{"compound": "beta-Si3N4", "space_group": "P63/m", "system": "Ge_Si–Ge_Si complex", "method": "DFT-r2SCAN", "(2-/0) charge transition level above the VBM [eV]": 3.95}
{"compound": "SrCdMn2F8", "space_group": "Cmmm", "method": "r²SCAN+U", "average QTAIM charge of Sr [e]": 1.72, "average QTAIM charge of Cd [e]": 1.51, "average QTAIM charge of Mn [e]": 1.66, "average QTAIM charge of F [e]": -0.82}
{"compound": "Hf2Ti2SnS10", "space_group": "C2/m", "system": "+2.4% biaxial strain in the (100) plane, other dimensions held", "method": "r²SCAN+D3(BJ)", "hole effective mass (harmonic mean over directions) [m_0]": 0.802, "E_strain [meV/atom]": 8.866, "half-trace of the in-plane stress tensor (compression negative) [GPa]": 2.831}
{"compound": "Cd5Zn2Se7", "space_group": "R3m", "method": "DFT-PBEsol", "heat of formation [eV per atom]": -0.6}
{"compound": "PdSn3 on ZnS(110)", "method": "DFT-r2SCAN", "interfacial energy [J m⁻²]": 0.81}
{"compound": "FeRu4Si", "space_group": "P-6m2", "method": "DFT (LDA)", "noncollinear stabilization energy relative to the most stable collinear configuration [meV per magnetic atom]": 11.2, "noncollinear stabilization energy with the crystal structure held fixed [meV per magnetic atom]": 10.3, "energy gain of noncoplanar order over the lowest coplanar or collinear state [meV per magnetic atom]": 0.0, "stabilisation energy of the lowest-energy order found (collinear or non-collinear) with respect to the candidate's own magnetic order [meV per magnetic atom]": 11.2, "angle between the nearest non-collinear spins [degrees]": 120, "resultant moment per magnetic site with spin orientations relaxed [μB]": 0.00}
{"compound": "Fe6CoRh", "space_group": "P4/mmm", "method": "DFT-r2SCAN", "mean atomic volume [Å^3/atom]": 12}
{"compound": "BaPdO3", "space_group": "P63cm", "method": "DFT-r2SCAN", "heat of formation [eV per atom]": -1.7}
{"compound": "Na3HoTm2S6", "space_group": "C2/m", "method": "DFT-r2SCAN", "nearest-neighbour Tm–S distance [Å]": 2.71, "nearest-neighbour Ho–S distance [Å]": 2.73, "nearest-neighbour Na–S distance [Å]": 2.89}
{"compound": "Mn4In4Se5S5", "space_group": "Cm", "method": "r²SCAN+rVV10", "conduction-band effective mass [m_0]": 0.19}
{"compound": "CaLaCr2O6", "space_group": "Pmn21", "method": "r²SCAN+U", "elastic tensor component C44 [GPa]": 88.0, "elastic tensor component C55 [GPa]": 96.3, "elastic tensor component C66 [GPa]": 109}
{"compound": "Ti3TaN4 (1 0 0)", "space_group": "Pm-3m", "system": "outermost layer TiTaN2, subsurface Ti2N2", "method": "DFT-r2SCAN", "workfunction [eV]": 2.8}
{"compound": "BaSi(PO4)2", "space_group": "C2/m", "system": "H_i, in the growth limit that most favours this defect", "method": "r²SCAN with HSE06 band edges", "energy of formation for net charge +1 with the electron chemical potential at the VBM [eV]": -1.72, "energy of formation for net charge 0 with the electron chemical potential at the VBM [eV]": 3.08, "energy of formation for net charge -1 with the electron chemical potential at the VBM [eV]": 7.18}
{"compound": "MnCrO4", "space_group": "Cmcm", "method": "r²SCAN+U", "bulk modulus B0 [GPa]": 63}
{"compound": "MgZnC", "space_group": "F-43m", "system": "m/n superlattice, m = 1, n = 1", "method": "DFT-r2SCAN", "transverse acoustic velocity vT in polycrystalline form [km/s]": 4.191, "Debye temperature ΘD from the average sound velocity [K]": 602.5}
{"compound": "BaCaAg (0 1 0)", "space_group": "P21/c", "system": "outermost layer Ca, subsurface Ba", "method": "DFT-r2SCAN", "surface energy per unit area [J m⁻²]": 0.5}
{"compound": "Ta2VFe", "space_group": "P4/mmm", "method": "DFT-r2SCAN", "mean atomic volume [Å^3/atom]": 15}
{"compound": "C14H17N3O4", "space_group": "P-1", "method": "r²SCAN+rVV10", "heat of formation [eV per atom]": -0.2}
{"compound": "Ir3PtNi2", "space_group": "P3m1", "method": "MS-PBEl", "calculated energy gap [eV]": 0.0}
{"compound": "α-NbPd3", "method": "DFT-r2SCAN", "nearest-neighbour Nb–Pd distance [Å]": 2.76, "nearest-neighbour Pd–Pd distance [Å]": 2.76}
{"compound": "MgV2O4", "space_group": "C2/c", "method": "r²SCAN+U", "average QTAIM charge of Mg [e]": 1.75, "average QTAIM charge of V [e]": 1.92, "average QTAIM charge of O [e]": -1.40}
{"compound": "Ba6CuN2", "space_group": "C2/m", "method": "r²SCAN+rVV10", "B/G ratio": 1.75, "compressional wave velocity [km/s]": 2.34, "transverse sound velocity [km/s]": 1.33, "Debye velocity [km/s]": 1.48, "Debye temperature [K]": 129, "minimum lattice contribution to the thermal conductivity [W/(m·K)]": 0.24}
{"compound": "V2B3 (0 1 0)", "space_group": "Cmcm", "system": "outermost layer V, subsurface B", "method": "DFT-r2SCAN", "change in distance of the outermost V atoms from the slab midplane on relaxation [Å]": -0.07}
{"compound": "BaV2SiO8", "space_group": "P-3", "method": "DFT-r2SCAN", "nearest-neighbour V–O distance [Å]": 1.65, "nearest-neighbour Si–O distance [Å]": 1.77, "nearest-neighbour Ba–O distance [Å]": 2.89}
{"compound": "KFeAlH6", "space_group": "P312", "method": "DFT-r2SCAN", "heat of formation [eV per atom]": -0.2}
{"compound": "LaAgO (1 0 0)", "space_group": "P4/nmm", "system": "film 10.0 angstroms in thickness", "method": "DFT (LDA)", "E_vac − E_CBM [eV]": 2.6}
{"compound": "Hf2ZnC", "space_group": "P63/mmc", "system": "P_C, 1 in every 8 substituted", "method": "DFT-PBEsol", "remark": "doubtful", "ΔE_sub [eV]": 0.5}
{"compound": "Ag2Mn3O8", "space_group": "C2/m", "method": "r²SCAN+U", "worst-axis resistivity scaling figure of merit ρ0 × λ [×10⁻¹⁶ Ω m²]": 126, "charge-current spin polarization Pj [%]": 100}
{"compound": "MgZnSe2", "space_group": "P3m1", "system": "electrons", "method": "r²SCAN+SOC", "Seebeck coefficient at 300 K and a carrier concentration of 1e+18 cm⁻³ [uV/K]": -247, "Seebeck coefficient at 300 K and a carrier concentration of 1e+19 cm⁻³ [uV/K]": -89, "Seebeck coefficient at 300 K and a carrier concentration of 1e+20 cm⁻³ [uV/K]": -27}
{"compound": "GeSi2", "space_group": "Imma", "system": "biaxial ε∥ = -3%, (001) plane", "method": "DFT-HSE06", "calculated energy gap [eV]": 0.7}
{"compound": "C10H11ClO4S", "space_group": "P21", "method": "r²SCAN+rVV10", "calculated energy gap [eV]": 4.2}
{"compound": "Fr3MoF6", "space_group": "Fm-3m", "method": "DFT-HSE06", "largest magnitude of the magnetisation integrated over one Mo-centred atomic sphere [μB]": 1.74}